DFT results

r2SCAN+rVV10 run on Nb2TaTe6 (space group Cm, #8) finished: Ta 5d contribution to N(EF) in states per eV per Ta atom = 0.49, Nb 4d contribution to N(EF) in states per eV per Nb atom = 0.73, Te 5s contribution to N(EF) in states per eV per Te atom = 0.010, Te 5p contribution to N(EF) in states per eV per Te atom = 0.20
r2SCAN meta-GGA run on RuCaO4 (space group I4_1/amd, #141) finished: formation enthalpy = -1.8 eV per atom
MACE-MPA-0 (machine-learned potential) run on Cu3Ag(1 0 1) (space group P4/nmm, #129), 8.0 Å thick layer finished: surface energy σ = 1.2 J/m²
r2SCAN meta-GGA run on Al6AgLa2Si4 (space group R-3m, #166) finished: bulk modulus = 82 GPa
r2SCAN meta-GGA run on GaPd2Sc (space group P6_3/mmc, #194) finished: colour parameter L* = 68, CIELAB a* = 7, CIELAB b* (+ yellow, − blue) = -10, CIELAB chroma = 12
SevenNet-0 (machine-learned potential) run on InAg2ScO4 (space group P-3m1, #164) finished: volume = 15 Å^3/atom
r2SCAN meta-GGA run on ThCaNa2F8 (space group I-4m2, #119) finished: E(VB) − E(VB−1) = 0.06 eV
r2SCAN meta-GGA run on wurtzite BeO (space group P63mc), B on Be's site next to B on Be's site finished: metastable transition level ε(2+/+) measured from the VBM = 5.93 eV, metastable transition level ε(+/0) measured from the VBM = 4.56 eV, metastable transition level ε(2−/3−) measured from the VBM = 7.22 eV
rVV10 run on In6S2Se2Te5 (space group C2/m, #12), constrained to the Sb6S2Se2Te5 lattice (remark: without LO-TO splitting) finished: highest phonon wavenumber at q = 0 (without LO–TO splitting) = 244 1/cm
r2SCAN meta-GGA run on Np3YRb2O12 (space group C2/m, #12) finished: spin polarization P at the Fermi energy = 100 %
r2SCAN with spin–orbit coupling run on C6H6CuN5 (space group Pmmn, #59), negative charge carriers (e⁻) finished: thermoelectric power at 300 K and a carrier density of 1e+18 cm⁻³ = -655 μV K⁻¹, thermoelectric power at 300 K and a carrier density of 1e+19 cm⁻³ = -457 μV K⁻¹, thermoelectric power at 300 K and a carrier density of 1e+20 cm⁻³ = -262 μV K⁻¹, thermoelectric power at 300 K and a carrier density of 1e+21 cm⁻³ = -97 μV K⁻¹
DFT (PBEsol) run on CuRbCs4Sb2 (space group R-3m, #166) finished: volume = 42 Å^3/atom
r2SCAN meta-GGA run on Pd2Zr2Hf (space group P4/mbm, #127) finished: formation enthalpy = -0.5 eV per atom
r2SCAN+rVV10 run on ZrCaNa2Se4 (space group P2/m, #10) finished: electron effective mass for density of states calculations = 0.96 m_0, CB effective density of states at 300 K = 2.4e+19 cm⁻³, energy separation between the two lowest conduction bands = 1.20 eV, mh* = 0.58 m_0, valence band DOS mass = 0.94 m_0, valence band effective density of states Nv at 300 K = 2.3e+19 cm⁻³
rVV10 run on YTeBr (space group Pmmn, #59), two-dimensional crystal, 1-layer finished: cleavage energy Ecl = 0.3 J/m²
r2SCAN+rVV10 run on BiMg3Sb (space group P3m1, #156), recoil-free γ-ray resonance absorption by antimony-121 finished: Sb isomer shift relative to InSb = 1.21 mm/s, signed quadrupole coupling constant (QCC) of Sb = -0.79 mm/s, EFG Vzz (Sb) = 1.81 ×10²¹ V/m², EFG asymmetry parameter η at the Sb site = 0.00
r2SCAN meta-GGA run on Cd5S2SeTe2 (space group Cm), (010) surface, 8.7 Å film finished: surface ionization potential (IP) = 5.9 eV
DFT (PBEsol) run on SrAgPdSi2 (space group I-4m2) finished: volume = 19 Å^3/atom
r2SCAN meta-GGA run on ScNi4Ga2Al (space group R-3m) finished: rigidity modulus = 54.8 GPa, E-modulus = 147 GPa, Poisson's ratio = 0.34, crystal density = 7.31 g/cc, bulk modulus B = 150 GPa, universal anisotropy index (5G_V/GR + KV/KR − 6) = 1.6
r2SCAN meta-GGA run on Ba2GeIr3O12 (space group R-3m, #166) finished: volume = 14 Å^3/atom
MACE-MPA-0 (machine-learned potential) run on Cd2MgPClI2 (space group Pm, #6) finished: formation enthalpy = -0.8 eV per atom
r2SCAN+U+rVV10 run on TiCs2Br4 (space group I4/mmm, #139) finished: volume = 37 Å^3/atom
r2SCAN with HSE06 band edges run on Nd2Ti2O5S2 (space group I4/mmm), Nd on Ti's site, in the growth that favours it most finished: formation energy in the 0 charge state with the Fermi level at the valence band maximum = 2.42 eV, formation energy in the -1 charge state with the Fermi level at the valence band maximum = 2.43 eV
r2SCAN meta-GGA run on Y2FeAl8 (space group P4/mmm) finished: ωp = 3.30 eV, root-mean-square Fermi velocity = 5.25 ×10⁵ m/s, product of resistivity and mean free path = 25.4 ×10⁻¹⁶ Ω m², smallest intraband plasma frequency = 3.15 eV, maximum Drude plasma frequency = 3.38 eV, ρ0λ along the best axis = 24.4 ×10⁻¹⁶ Ω m²
r2SCAN meta-GGA run on GaY3Se2 (space group Immm, #71), under biaxial strain of -2% in the (001) plane finished: volume = 24 Å^3/atom
HSE06 hybrid DFT run on claudetite (As2O3) (space group P21/c) finished: calculated electronic band gap = 5.0 eV [observed: band gap = 4.0 eV (monoclinic)]
BLYP run on K (space group Im-3m, #229) (remark: from a calculation that gave no moduli) finished: C11 = 3.4 GPa, C12 = 3.1 GPa, C13 = 3.1 GPa, C33 = 3.4 GPa, C44 = 2.3 GPa, C66 = 2.3 GPa [observed: C11 = 3.715 GPa (single crystal), C12 = 3.14 GPa (bcc, single crystal, 298 K), C44 = 1.9 GPa (cubic, single crystal, 298 K, adiabatic)]
HSE06 hybrid DFT run on GaIrTiMg (space group F-43m, #216) finished: electronic dielectric constant = 17.7, refractive index n = 4.21, birefringence Δn = 0.000, normal-incidence reflectivity from ε∞ = 0.379, high-frequency polarizability α∞ = 12.1 Å³ per formula unit
r2SCAN meta-GGA run on FeBiSe (space group Pbca, #61) finished: largest magnetic moment from the spin density integrated over an atomic sphere = 2.94 Bohr magnetons, mean spin splitting ⟨ΔEs⟩ of the filled bands (topmost 1 eV) = 0.029 eV, avg. spin splitting (CBM to CBM + 1 eV) = 0.030 eV, energy of the lowest competing magnetic order relative to the lowest altermagnetic order = 19 meV per magnetic atom
PBEsol with spin–orbit coupling run on GaHf4Ge (space group I422, #97) finished: energy below which phonons contribute half of the electrical resistivity at 77 K = 12 meV
r2SCAN meta-GGA run on PbSn2ZnTe4 (space group C2/m) finished: lowest zone-center optical phonon frequency (negative if imaginary) = -65.86 1/cm
DFT (PBEsol) run on CsZn4P3 (space group R-3m) finished: crystal density = 4.912 g/cc, ⟨dNN⟩ = 2.507 angstrom, cell length a = 4.004 angstrom, unit-cell edge length c = 35.60 angstrom, Cs-site bond length averaged over the 18 nearest neighbours = 3.777 angstrom